First-principles data

GdOH (R-3m) / r2SCAN / conventional cell volume (hexagonal axes) 239.0 Å³ / number of formula units Z 6
Co5Ni4 (I4/mmm) / EAM (force field) / conventional cell volume (Z = 2) 213.0 Å³
YScCu2Te4 (yttrium scandium copper telluride) (P2/m) / PBEsol / conventional cell volume 207.7 Å³ / number of atoms in the cell 8
LuScAl2O6 (lutetium scandium aluminum oxide) (P21/c) / MACE-MPA-0 (machine-learned potential) / conventional cell volume (Z = 2) 224.3 Å³
delta′-Ti2N / WC / conventional cell volume 149.2 Å³ / number of formula units Z 4 / volume per atom 12.43 Å³
hexagonal FeTe (P63/mmc) / CHGNet 0.3.0 (machine-learned potential) / conventional cell volume (Z = 2) 73.58 Å³
Co3AsTe4 (I-42m) / HSE12s / conventional cell volume 487.9 Å³ / number of atoms in the cell 16
Rb3GaF6 (rubidium gallium fluoride) (P-1) / PBEsol / conventional cell volume 180.5 Å³ / number of formula units Z 1
Cr3Cu (P63/mmc) / PET-OMat-S (machine-learned potential) / conventional cell volume (Z = 2) 93.98 Å³
Ag2AlBSe4 (I-4) / PBEsol / conventional cell volume (Z = 2) 340.6 Å³ / volume per atom 21.28 Å³
LiVO(PO4)·2H2O (Cmce) / r²SCAN+U / conventional cell volume 1025 Å³ / number of formula units Z 8
Y2GaN3 (yttrium gallium nitride) (I4/mmm) / PBEsol / conventional cell volume 156.8 Å³ / number of formula units Z 2
GeBiGaS4 (I-4m2) / PBE / conventional cell volume 314.2 Å³ / number of formula units Z 2 / volume per atom 22.44 Å³
BaFe2TiO6 (barium iron titanium oxide) (C2/c) / r²SCAN+U / conventional cell volume 539.6 Å³ / number of formula units Z 4
ordered Hf0.5Ti0.5O2 (I-4m2) / PBE / conventional cell volume (12 atoms) 156.1 Å³
intermetallic NiPt2Al2 (P4/m) / r2SCAN / conventional cell volume (10 atoms) 135.9 Å³
LiBiS2 (lithium bismuth sulfide) (Pnma) / r²SCAN+rVV10 / conventional cell volume (16 atoms) 371.2 Å³
ordered Ge0.5Si0.5O2 (Cmmm) / BLYP / conventional cell volume 111.1 Å³ / number of atoms in the cell 12
RaSr3Br8 (radium strontium bromide) (I4/mmm) / r²SCAN+rVV10 / conventional cell volume 837.4 Å³ / number of formula units Z 2
Na3MoH8 (sodium molybdenum hydride) (I-42m) / r2SCAN / conventional cell volume (24 atoms) 249.1 Å³
antiperovskite Co3SnC / r2SCAN / conventional cell volume 55.95 Å³ / number of atoms in the cell 5
KScNb2O6 (P4/mmm) / MACE-MPA-0 (machine-learned potential) / conventional cell volume 130.1 Å³ / number of atoms in the cell 10 / volume per atom 13.01 Å³
Ba2Rh2Si (barium rhodium silicide) (C2/c) / r2SCAN / conventional cell volume (20 atoms) 500.0 Å³
BaBi2S6 (barium bismuth sulfide) (P-31m) / r2SCAN / conventional cell volume (9 atoms) 271.6 Å³